{"formula": "triclinic Cr3Sr5F19", "sg": "#1", "xc": "r2SCAN+U", "unit cell volume [Å³]": 765.2, "number of formula units Z": 2, "volume per atom [Å³]": 14.17}
{"formula": "rhombohedral Ga4SiGe3O14", "sg": "#166", "xc": "SevenNet-0 (machine-learned potential)", "volume of the conventional unit cell (hexagonal axes, 66 atoms) [Å³]": 644.0}
{"formula": "SrCa5Se6", "sg": "C2/m", "xc": "PET-OMat-S (machine-learned potential)", "unit cell volume (24 atoms) [Å³]": 656.2, "volume per atom [Å³]": 27.34}
{"formula": "WMoNiAl", "sg": "F-43m", "xc": "PBEsol", "cell volume V (16 atoms) [Å³]": 223.8, "volume per atom [Å³]": 13.98}
{"formula": "monoclinic AlInPAs", "sg": "#8", "xc": "PET-OMat-S (machine-learned potential)", "unit cell volume [Å³]": 397.0, "number of formula units Z": 4}
{"formula": "Ga4TeSSe2", "sg": "P3m1", "xc": "MACE-MPA-0+D3(BJ) (machine-learned potential)", "unit cell volume [Å³]": 200.2, "number of atoms in the cell": 8}
{"formula": "hexagonal SnNiY", "sg": "#189", "xc": "PET-OMat-S (machine-learned potential)", "unit-cell volume [Å³]": 180.8, "number of formula units Z": 3}
{"formula": "rhombohedral ZrOS", "sg": "#166", "xc": "r2SCAN+rVV10", "volume of the unit cell (hexagonal axes, Z = 6) [Å³]": 302.6}
{"formula": "monoclinic MoTiHf2C4", "sg": "#12", "xc": "PBEsol", "conventional cell volume [Å³]": 176.6, "number of atoms in the cell": 16}
{"formula": "hexagonal Zr4C2SbS", "sg": "#187", "xc": "SevenNet-0 (machine-learned potential)", "unit cell volume [Å³]": 136.1, "number of formula units Z": 1, "volume per atom [Å³]": 17.01}
{"formula": "hexagonal ZrO", "sg": "#189", "xc": "HSE06", "cell volume V (Z = 3) [Å³]": 76.14}
{"formula": "orthorhombic HfLaNO2", "sg": "#51", "xc": "r2SCAN", "unit cell volume (10 atoms) [Å³]": 140.0}
{"formula": "tetragonal AgPd3Hf2", "sg": "#99", "xc": "PBEsol", "unit cell volume [Å³]": 101.1, "number of formula units Z": 1}
{"formula": "AgCu2AsS4", "sg": "I-42m", "xc": "r2SCAN", "unit cell volume [Å³]": 311.0, "number of formula units Z": 2}
{"formula": "tetragonal Sc2Lu2AsP3", "sg": "#139", "xc": "PBE", "unit cell volume (16 atoms) [Å³]": 328.4}
{"formula": "tetragonal Zn4Pr5Ca3", "sg": "#123", "xc": "r2SCAN", "volume of the conventional unit cell [Å³]": 368.5, "number of atoms in the cell": 12}
{"formula": "hexagonal PbCuLa3Se7", "sg": "#173", "xc": "PET-OMat-S (machine-learned potential)", "unit cell volume (24 atoms) [Å³]": 650.4}
{"formula": "Cr2S2ClI", "sg": "Pmm2", "xc": "rev-vdW-DF2", "volume of the unit cell (6 atoms) [Å³]": 135.0}
{"formula": "hexagonal Y2MgC2", "sg": "#187", "xc": "PBEsol", "cell volume V [Å³]": 89.43, "number of formula units Z": 1}
{"formula": "Rb2MgZnF6", "sg": "P4/mmm", "xc": "r2SCAN", "unit cell volume [Å³]": 136.2, "number of formula units Z": 1, "volume per atom [Å³]": 13.62}
{"formula": "hexagonal Al2Fe6B", "sg": "#189", "xc": "PBEsol", "unit cell volume [Å³]": 98.45, "number of formula units Z": 1}
{"formula": "tetragonal UCe2CaO8", "sg": "#139", "xc": "HSE06", "cell volume V [Å³]": 303.4, "number of atoms in the cell": 24}
{"formula": "rhombohedral YKS2", "sg": "#166", "xc": "PET-OMAD-S (machine-learned potential)", "unit cell volume (hexagonal axes, Z = 3) [Å³]": 300.0}
{"formula": "Ca2AsH", "sg": "P4/nmm", "xc": "MACE-MPA-0 (machine-learned potential)", "unit cell volume (8 atoms) [Å³]": 159.1}
{"formula": "TlBiO2", "sg": "Cm", "xc": "rev-vdW-DF2", "volume of the unit cell [Å³]": 149.8, "number of formula units Z": 2, "volume per atom [Å³]": 18.72}
{"formula": "La3FeC3", "sg": "Cmcm", "xc": "r2SCAN", "remark": "doubtful", "volume of the conventional unit cell [Å³]": 520.0, "number of atoms in the cell": 28, "volume per atom [Å³]": 18.57}
{"formula": "monoclinic Sb2O5", "sg": "#9", "xc": "r2SCAN", "cell volume V (Z = 4) [Å³]": 460.6, "volume per atom [Å³]": 16.45}
{"formula": "monoclinic HfLu2S5", "sg": "#12", "xc": "r2SCAN+D4", "conventional cell volume (Z = 2) [Å³]": 384.5, "volume per atom [Å³]": 24.03}
{"formula": "rhombohedral InLiTe2", "sg": "#160", "xc": "PET-OMat-S (machine-learned potential)", "conventional cell volume (hexagonal axes) [Å³]": 408.4, "number of atoms in the cell": 12}
{"formula": "orthorhombic InTlPtPd", "sg": "#63", "xc": "PBEsol", "cell volume V [Å³]": 299.8, "number of atoms in the cell": 16}
{"formula": "orthorhombic BiLi2K", "sg": "#59", "xc": "WC", "volume of the conventional unit cell [Å³]": 229.4, "number of atoms in the cell": 8, "volume per atom [Å³]": 28.68}
{"formula": "triclinic Hg2RbCs", "sg": "#2", "xc": "r2SCAN", "unit-cell volume [Å³]": 366.6, "number of formula units Z": 2}